With r2SCAN, we obtain for Hf6Ga2Pb3C3 (P-3m1) a unit cell volume of 264.3 Å³, a number of formula units Z of 1 and a volume per atom of 18.88 Å³.
With r2SCAN, we obtain for Ba2GaNbO6 (Fm-3m) a unit cell volume (40 atoms) of 525.2 Å³.
Calculations on B2 MgAu (Pm-3m) with SevenNet-l3i5 (machine-learned potential) yield a unit cell volume of 36.21 Å³ and a number of atoms in the cell of 2.
With PET-OMat-S (machine-learned potential), we obtain for ThCo3 (R-3m) a unit cell volume (hexagonal axes) of 532.1 Å³ and a number of atoms in the cell of 36.
Calculations on CsCl-type rubidium fluoride with SevenNet-0 (machine-learned potential) yield a unit cell volume of 41.42 Å³ and a number of atoms in the cell of 2.
With r2SCAN, we obtain for O6RaRuTe (P312) a unit cell volume of 143.9 Å³ and a number of formula units Z of 1.
With CHGNet 0.3.0+D3(BJ) (machine-learned potential), we obtain for LiC2HO2 (P-1) a unit cell volume of 114.8 Å³, a number of formula units Z of 2 and a volume per atom of 9.569 Å³.
Calculations on CrF4K6MoO7 (P3m1) with r2SCAN yield a unit cell volume of 333.4 Å³ and a number of atoms in the cell of 19.
With r2SCAN, we obtain for AlPd2Zn (Fm-3m) a unit cell volume (16 atoms) of 224.7 Å³.
Calculations on In2Ga2Sb3As (R3m) with r2SCAN yield a unit cell volume (hexagonal axes) of 728.2 Å³ and a number of formula units Z of 3.
With r2SCAN, we obtain for NiTi2Zn (P4mm) a unit cell volume of 57.00 Å³ and a number of formula units Z of 1.
With PBEsol, we obtain for Pd8CuIn2 (C2/m) a unit cell volume of 333.5 Å³ and a number of formula units Z of 2.
With revTPSS, we obtain for Ge2Na2Se6Zn (I4/mcm) a unit cell volume of 1147 Å³ and a number of formula units Z of 4.
With r²SCAN+rVV10, we obtain for Nd4O4Se3 (Amm2) a unit cell volume (22 atoms) of 436.0 Å³ and a volume per atom of 19.82 Å³.
With r²SCAN+rVV10, we obtain for CoFr2S2 (Ibam) a unit cell volume of 644.6 Å³ and a number of atoms in the cell of 20.
With PBEsol, we obtain for ScAl2Te4 (Imma) a unit cell volume of 798.3 Å³ and a number of atoms in the cell of 28.